Calculated properties

r2SCAN meta-GGA gives Li3Al4 (space group P-4m2) a volume of the unit cell (Z = 1) of 122.9 Å³.
PET-OMAD-S+D3(BJ) (machine-learned potential) gives HfH2S2 (space group No. 12) a volume of the unit cell (10 atoms) of 166.5 Å³.
DFT (PBE) predicts that Ag3Cu3Ga2 (space group No. 187) has a volume of the unit cell of 121.4 Å³ and a number of formula units Z of 1.
SG4 predicts that LaGaAl (space group No. 12) has a volume of the unit cell (Z = 4) of 270.1 Å³.
SevenNet-0 (machine-learned potential) gives ScCoSn (space group No. 69) (remark: doubtful: it relaxed to a cell whose proportions differ from the given one's by over 8%) a volume of the unit cell of 429.2 Å³ and a number of formula units Z of 8.
HSE06 hybrid DFT gives ZnO2 (space group Pa-3) a volume of the unit cell (Z = 4) of 117.4 Å³.
HSE06 hybrid DFT gives Ti4PAsBiSb (space group No. 10) a volume of the unit cell (8 atoms) of 150.7 Å³.
r2SCAN+rVV10 gives AgZnGaTe3 (space group No. 20) a volume of the unit cell (24 atoms) of 706.3 Å³.
vdW-DF3-opt1 gives α-HfNCl a volume of the unit cell (Z = 2) of 114.2 Å³.
r2SCAN meta-GGA predicts that WAu3 (space group P4/nmm) has a volume of the unit cell (Z = 2) of 137.6 Å³ and a volume per atom of 17.19 Å³.
DFT (PBEsol) gives CrBiO4 (space group No. 15) (remark: doubtful: it relaxed to a cell whose proportions differ from the given one's by over 8%) a volume of the unit cell of 299.7 Å³ and a number of formula units Z of 4.
DFT (PBEsol) gives AgTi3 (space group No. 139) a volume of the unit cell of 131.5 Å³ and a number of atoms in the cell of 8.